First-principles data

According to r2SCAN, Lu3Si7 [#65] has a conventional cell volume (Z = 2) of 350.0 Å³.
At the PBEsol level, Mg2HfZr3N6 [#5] shows a conventional cell volume of 272.4 Å³, a number of atoms in the cell of 24 and a volume per atom of 11.35 Å³.
At the CHGNet 0.3.0 (machine-learned potential) level, MgZn2SeTe2 [Imm2] shows a conventional cell volume (12 atoms) of 345.4 Å³.
At the rev-vdW-DF2 level, W3MoTe8 [#187] shows a conventional cell volume of 305.3 Å³ and a number of formula units Z of 1.
At the r2SCAN level, Gd2Mo3O12 [C2/c] shows a conventional cell volume (Z = 4) of 935.0 Å³.
At the PBE0-1/3 level, Au2HgSiSTe3 [Cm] shows a conventional cell volume of 454.9 Å³ and a number of formula units Z of 2.
According to SCAN, elemental lithium (Li) [#225] has a conventional cell volume of 82.99 Å³ and a number of atoms in the cell of 4.
At the r2SCAN+rVV10 level, LaNiGe2 [R-3m] shows a conventional cell volume (hexagonal axes) of 231.4 Å³ and a number of formula units Z of 3.
At the r2SCAN+D3(BJ) level, SnF4 [C2/c] (remark: doubtful) shows a conventional cell volume of 218.5 Å³ and a number of atoms in the cell of 20.
According to PBE+U, Na6MnV2F18 [#1] has a conventional cell volume of 378.3 Å³ and a number of formula units Z of 1.
At the SCAN level, indium metal (In) [#221] shows a conventional cell volume (1 atom) of 27.79 Å³ and a volume per atom of 27.79 Å³.
At the PBEsol level, ZnInF6 [#148] shows a conventional cell volume (hexagonal axes, Z = 3) of 325.3 Å³ and a volume per atom of 13.55 Å³.
According to r2SCAN, Y2LuInO [P4/mmm] has a conventional cell volume of 106.1 Å³, a number of atoms in the cell of 5 and a volume per atom of 21.22 Å³.
According to SevenNet-l3i5 (machine-learned potential), Sr3Pt [#182] has a conventional cell volume (8 atoms) of 340.5 Å³.
According to HSE06, Lu2UZrO8 [#82] has a conventional cell volume of 284.6 Å³ and a number of formula units Z of 2.
At the PBE+U level, thortveitite-type Mn2P2O7 [C2/m] shows a conventional cell volume of 262.6 Å³ and a number of atoms in the cell of 22.
According to r2SCAN+rVV10, Zn2InAl3Se8 [#5] has a conventional cell volume of 683.5 Å³ and a number of formula units Z of 2.
According to r2SCAN, IrCuGa4 [#97] has a conventional cell volume of 184.6 Å³ and a number of formula units Z of 2.
At the SevenNet-0 (machine-learned potential) level, In2Al3As3Sb2 [Imm2] shows a conventional cell volume of 565.3 Å³ and a number of atoms in the cell of 20.
According to PBEsol, Zn4SeTe3 [#6] has a conventional cell volume of 211.7 Å³ and a number of formula units Z of 1.
At the r2SCAN+rVV10 level, La3BiO [#221] shows a conventional cell volume of 128.8 Å³ and a number of formula units Z of 1.
According to PBEsol, chalcopyrite silver gallium ditelluride (remark: doubtful) has a conventional cell volume of 477.3 Å³ and a number of atoms in the cell of 16.
At the r2SCAN+U level, Gd2WO6 [#19] shows a conventional cell volume of 484.9 Å³ and a number of formula units Z of 4.
At the MACE-MPA-0 (machine-learned potential) level, LaRh2As2 [#129] shows a conventional cell volume of 188.7 Å³ and a number of formula units Z of 2.
At the r2SCAN+rVV10 level, CsK2Sc(PO4)2 [P-3m1] shows a conventional cell volume of 202.7 Å³, a number of atoms in the cell of 14 and a volume per atom of 14.48 Å³.
At the HSE06 level, ZnSbAs [#156] shows a conventional cell volume (3 atoms) of 65.52 Å³.
According to r2SCAN, TiTaNbC3 [I4mm] has a conventional cell volume (12 atoms) of 130.4 Å³.
According to AM05, Ag3Sb [Pmm2] has a conventional cell volume (4 atoms) of 75.20 Å³.
According to r2SCAN, Sc3SiC [#221] has a conventional cell volume of 86.28 Å³, a number of atoms in the cell of 5 and a volume per atom of 17.26 Å³.
According to r2SCAN, TaVCu [#65] has a conventional cell volume of 172.6 Å³ and a number of formula units Z of 4.
At the MACE-MPA-0+D3(BJ) (machine-learned potential) level, WMoSe3Te [#10] shows a conventional cell volume of 260.4 Å³, a number of formula units Z of 2 and a volume per atom of 21.70 Å³.
At the r2SCAN+rVV10 level, LaI [P63/mmc] shows a conventional cell volume (4 atoms) of 131.2 Å³ and a volume per atom of 32.79 Å³.